First-principles data

Experimentally, Zr3N4 (I-43d) has a band gap of 1.6 eV (cubic (c-Zr3N4)). We ran DD-RSH-CAM on c-Zr<sub>3</sub>N<sub>4</sub> and found that its computed band gap is 1.54 eV.
When MgSnTe2 (R-3m) is calculated with HSE06 with spin-orbit coupling, the computed band gap is 0.00 eV.